Computed values

Formula; Space group; Method; Computed G0W0 band gap without excitonic effects [eV]
Ruddlesden-Popper Ba2O4Zr; -; G0W0 from r2SCAN, before the exciton; 5.20
ordered In0.5Ga0.5AlO3; C2/c, No. 15; G0W0 from r2SCAN, before the exciton; 4.54
AlIn2N3; Cmc21, No. 36; G0W0 from r2SCAN, before the exciton; 2.20